Calculated properties

crystal; space group; functional; computed E_gap with SO coupling [eV]
Ca2YPt3; Cmmm, No. 65; r2SCAN meta-GGA; 0.00
Sr2Mg6RhIr; Fm-3m, No. 225; r2SCAN meta-GGA; 0.00
Sc2Pt9Au; P4/mmm, No. 123; r2SCAN meta-GGA; 0.00
Li3Pt2P; I4_1/amd, No. 141; HSE06 hybrid DFT; 0.00